{"formula": "Al4 Hf1 Nb1", "sg": "F4̄3m, #216", "xc": "r2SCAN", "EPC constant λ": 0.287, "electronic mean free path at T = 300 K [nm]": 9.385}
{"formula": "LaAl3", "sg": "Pm-3m", "xc": "PBEsol", "EPC constant λ": 0.430, "electronic mean free path at T = 300 K [nm]": 9.158}
{"formula": "Al3 Au1 Ru2", "sg": "P4/mmm, #123", "case": "constrained to the Ru₂CuAl₃ lattice", "xc": "PBEsol", "remark": "doubtful", "EPC constant λ": 0.152}
{"formula": "Pd", "sg": "Fm3̄m, #225", "case": "(110) plane strained biaxially by +1.6%", "xc": "r2SCAN", "EPC constant λ": 0.413, "electronic mean free path at T = 300 K [nm]": 7.371}
{"formula": "Al9 Ta2 Ti1", "sg": "Fmmm, #69", "xc": "r2SCAN", "EPC constant λ": 0.144, "electronic mean free path at T = 300 K [nm]": 16.79}